According to r²SCAN, ScCoRuAl (F-43m) has a convex hull distance ΔE_hull of 54 meV per atom, a cohesive energy of 5.16 eV per atom, an electronic density of states at the Fermi level N(EF) of 0.92 per eV per atom, a bare Sommerfeld coefficient of 8.72 mJ/(mol K²) and a calculated density of 6.80 g/cc.

According to r²SCAN, amorphous Ti50Cu50 (remark: a learned potential made the glass) has a vibrational entropy S_vib at 300 K of 3.91 k_B per atom and a zero-point energy of 32.9 meV per atom.

According to r²SCAN, Ti4CuC2 (Cmcm) has a convex hull distance ΔE_hull of 48 meV per atom, a cohesive energy of 6.05 eV per atom, an electronic density of states at the Fermi level N(EF) of 0.53 per eV per atom, a bare Sommerfeld coefficient of 8.68 mJ/(mol K²) and a calculated density of 5.24 g/cc.

At the r2SCAN+rVV10 level, La4CSeS2 (P2/m) shows a convex hull distance ΔE_hull of 38 meV per atom, a cohesive energy of 6.04 eV per atom, an electronic density of states at the Fermi level N(EF) of 0.33 per eV per atom, a bare Sommerfeld coefficient of 6.24 mJ/(mol K²) and a calculated density of 5.87 g/cc.

According to r2SCAN+rVV10, Ca5Bi3F (I4/mcm) has a constant-volume heat capacity at 50 K of 92.7 J/(mol K), a constant-volume heat capacity at 100 K of 161.1 J/(mol K), a constant-volume heat capacity at 200 K of 203.4 J/(mol K), a constant-volume heat capacity at 298 K of 214.2 J/(mol K), a constant-volume heat capacity at 600 K of 222.3 J/(mol K) and a constant-volume heat capacity at 1000 K of 223.2 J/(mol K).

According to r²SCAN, ZrNbCo (Ima2) has a convex hull distance ΔE_hull of 122 meV per atom, a cohesive energy of 5.71 eV per atom, an electronic density of states at the Fermi level N(EF) of 1.00 per eV per atom, a bare Sommerfeld coefficient of 7.05 mJ/(mol K²) and a calculated density of 8.08 g/cc.

Measurements on Te (P3121) find a standard entropy of 11.9 cal/(mol K) (298 K). Measurements on Te (hexagonal, P3121) find a linear thermal expansion coefficient of 16.8 10⁻⁶/K (293 K) and a heat capacity of 25.6 J/(mol K) (298 K). Measurements on Te (trigonal, P3121) find a Grüneisen parameter of 0.83 (298 K). At the PET-OMAD-S (machine-learned potential) level, Te (C2) shows a linear CTE α_avg (300 K) of 0.790 ppm/°C, a Grüneisen coefficient at a temperature of 300 K of 0.059, an isobaric heat capacity at 300 K of 24.51 J/(mol K) and an entropy (298.15 K) of 47.59 J/(mol K).

According to r2SCAN+U, cubic quadruple perovskite CdMn7O12 has a vib. entropy (50 K) of 30 J/(mol K), a vib. entropy (100 K) of 102 J/(mol K), a vib. entropy (200 K) of 264 J/(mol K), a vib. entropy (298 K) of 406 J/(mol K), a vib. entropy (600 K) of 712 J/(mol K) and a vib. entropy (1000 K) of 956 J/(mol K).